{"formula": "Pr2Mn3Cu9P7", "sg": "P-6", "xc": "r2SCAN", "second-order elastic constant C11 [GPa]": 197, "second-order elastic constant C12 [GPa]": 73.1, "second-order elastic constant C13 [GPa]": 71.8, "second-order elastic constant C33 [GPa]": 208, "second-order elastic constant C44 [GPa]": 52.6}
{"formula": "Zn4Ba3", "sg": "Cmcm", "xc": "r2SCAN", "second-order elastic constant C44 [GPa]": 2.1, "second-order elastic constant C55 [GPa]": 18.5, "second-order elastic constant C66 [GPa]": 4.7}